PBEsol predicts that TiTa6Nb2 (space group P-3m1) has a volume of the conventional unit cell of 157.1 Å³ and a number of formula units Z of 1.

HSE06 predicts that MgZnAl2GeTe3 (space group Pmm2) has a volume of the conventional unit cell (8 atoms) of 231.7 Å³.

SevenNet-0 (machine-learned potential) gives Zr2V2W3 (space group R-3m) a unit cell volume (hexagonal axes) of 355.1 Å³ and a number of atoms in the cell of 21.

PET-OMat-S (machine-learned potential) gives CsRbAu2Te2Se4 (space group C2) a volume of the conventional unit cell of 703.5 Å³, a number of atoms in the cell of 20 and a volume per atom of 35.18 Å³.

rVV10 gives CdI2-type VI2 (space group P-3m1) a cell volume of 96.87 Å³, a number of atoms in the cell of 3 and a volume per atom of 32.29 Å³.

HSE06 predicts that alpha-CaH2 has a cell volume (12 atoms) of 142.0 Å³.

GFN1-xTB (tight binding) gives In2Ga2AlP5 (space group Cm) a volume of the unit cell of 467.9 Å³ and a number of formula units Z of 2.

r²SCAN+D3(BJ) predicts that Pt2Al3 (space group P-3m1) has a volume of the unit cell of 78.62 Å³ and a number of formula units Z of 1.

PBEsol predicts that NaLi2Sc3N3Cl3 (space group Cm) has a volume of the conventional unit cell (24 atoms) of 352.0 Å³ and a volume per atom of 14.67 Å³.

PBEsol gives Ge5Te6 (space group C2/m) a unit-cell volume of 579.2 Å³ and a number of atoms in the cell of 22.

HSE06 gives Na2Zn2Mo2O9 (space group P-3c1) a cell volume V (30 atoms) of 358.2 Å³.

SevenNet-0 (machine-learned potential) predicts that Ge2Bi2Te5 (space group Cm) has a unit cell volume (18 atoms) of 606.0 Å³.

r²SCAN+U gives CaV3O4 (space group Cmmm) a unit-cell volume (16 atoms) of 173.6 Å³.

HSE06 predicts that CdAg2VS4 (space group I-4) has a cell volume V of 370.7 Å³, a number of atoms in the cell of 16 and a volume per atom of 23.17 Å³.

PBEsol gives PbSnSb2Te2 (space group P3m1) a volume of the conventional unit cell of 565.7 Å³ and a number of formula units Z of 3.

r2SCAN predicts that Be3Ti3N5 (space group R3m) has a unit-cell volume (hexagonal axes) of 274.2 Å³ and a number of atoms in the cell of 33.